compound	symmetry	theory	remark	result
GdRuSi	P4/nmm	r²SCAN	-	cell volume V (Z = 2) 117.7 Å³
Al3GaP2N2	I4/mmm	HSE	-	cell volume V (16 atoms) 201.3 Å³
Sr2CuO2Br2	I4/mmm	LDA	doubtful: it relaxed to a cell whose proportions differ from the given one's by over 8%	cell volume V 254.6 Å³; number of formula units Z 2
TlAgTe	Pnma	r2SCAN+rVV10	-	cell volume V (12 atoms) 332.3 Å³